Calculated properties

PET-OMAD-S (machine-learned potential) predicts that BaAg2Te2 (I4/mmm) has a lowest zone-center optical phonon frequency (negative if imaginary) of 54.24 cm^-1, an isotropically averaged linear thermal expansion coefficient (TEC) at 300 K of 30.55 ppm/°C, a CTE perpendicular to c at 300 K of 41.98 ppm/°C, a linear expansion coefficient α<sub>∥c</sub> at 300 K of 7.701 ppm/°C, an average Grüneisen parameter at 300 K of 2.779 and a molar heat capacity at constant pressure and 300 K of 132.35 J/(mol K).